Simulation summary

MoSeTe/WSeS heterobilayer by r2SCAN+rVV10 → binding energy 17.68 meV/Å², spacing 3.658 Å, interface dipole -0.107 eV